Zr4RhZn3 (P4/mmm) was studied in DFT (r2SCAN) (remark: metallic, and in good metals electrons carry most of the heat), where its B/G equals 3.28, its longitudinal speed of sound equals 4.84 km/s, its shear wave velocity equals 2.26 km/s, its average acoustic velocity equals 2.54 km/s, its Debye temperature equals 288 K and its minimum lattice thermal conductivity equals 0.75 W m⁻¹ K⁻¹.

Kr (Pm-3n) was studied in CHGNet 0.3.0+D3(BJ) (machine-learned potential), where its volume per atom equals 53.6 Å^3/atom.

Within DFT-LDA, Sr2CdO2Br2 (C2/m) is found to have an enthalpy of formation of -2.36 eV per atom.

Within DFT (r2SCAN), Nb3Co8Al (P3m1) is found to have an electron occupation of the 4d subshell per niobium atom of 4.4, a DOS-weighted average of E − E_F over occupied Nb 4d states of -2.47 eV, an electron occupation of the 3d subshell per cobalt atom of 7.7, a DOS-weighted average of E − E_F over occupied Co 3d states of -2.82 eV, an electron occupation of the 3p subshell per aluminum atom of 2.6 and a DOS-weighted average of E − E_F over occupied Al 3p states of -3.83 eV.

Within DFT (r2SCAN), Ru2HfGa (P4/mmm) is found to have an elastic constant C11 of 324 GPa, an elastic constant C12 of 172 GPa, an elastic constant C13 of 148 GPa, an elastic constant C33 of 354 GPa, an elastic constant C44 of 94.8 GPa and an elastic constant C66 of 111 GPa.

aluminum(111) (Fm-3m) on Bi2Te2S(0001) (R-3m), lattice match 2 was studied in r2SCAN+rVV10, where its d_min (film–substrate) equals 3.00 Å and its interface dipole equals -0.168 eV.

Within GW (G₀W₀@PBEsol), Ca2TiPtO6 (I4/m) is found to have a calculated VBM–CBM gap of 2.54 eV.

Within hybrid DFT (HSE06), YAl7N8 (P3m1) is found to have a calculated VBM–CBM gap of 4.54 eV.

PbTaNbV2O11 (R3m) was studied in DD-PBE0, where its calculated minimum direct band gap equals 4.117 eV.

Within DFT (r2SCAN), Sc6NiSb2 (P-62m) is found to have an interband imaginary permittivity ε″ at 0.5 eV of 35, an interband imaginary permittivity ε″ at 0.75 eV of 28, an interband imaginary permittivity ε″ at 1 eV of 26, an interband imaginary permittivity ε″ at 1.25 eV of 25, an interband imaginary permittivity ε″ at 1.5 eV of 20 and an interband imaginary permittivity ε″ at 2 eV of 11.

Within r2SCAN+rVV10, I41md NbP(101) on R-3c CaCO3(21-34) (remark: this method failed a lab check: work of separation) is found to have an interface separation energy of 0.923 J/m2.

Al on the Si site (Al_Si) in zircon (ZrSiO4) was studied in r2SCAN with HSE06 band edges (remark: further charges may be stable), where its unpaired electron count at charge 0 equals 1 and its unpaired electron count at charge -1 equals 0.00.